Simulation summary

- Ca2RuPdSn4 in Amm2: DFT (r2SCAN) elastic constant (C11) 101 GPa, elastic constant (C12) 77.7 GPa, elastic constant (C13) 39.7 GPa, elastic constant (C22) 135 GPa, elastic constant (C23) 42.6 GPa, elastic constant (C33) 104 GPa
- C19H16N2O4 in P1: r2SCAN+rVV10 elastic constant (C44) 3.9 GPa, elastic constant (C55) 9.1 GPa, elastic constant (C66) 5.9 GPa, elastic constant (C14) 0.7 GPa, elastic constant (C15) 0.4 GPa, elastic constant (C16) 0.0 GPa
- BaB4Se7 in Pmn21: DFT (r2SCAN) elastic constant (C11) 98.6 GPa, elastic constant (C12) 36.1 GPa, elastic constant (C13) 25.0 GPa, elastic constant (C22) 123 GPa, elastic constant (C23) 15.7 GPa, elastic constant (C33) 129 GPa
- Y4Rh2Ir in R-3m: DFT (r2SCAN) elastic constant (C11) 143 GPa, elastic constant (C12) 69.2 GPa, elastic constant (C13) 75.9 GPa, elastic constant (C33) 118 GPa, elastic constant (C44) 52.3 GPa, elastic constant (C14) 19.0 GPa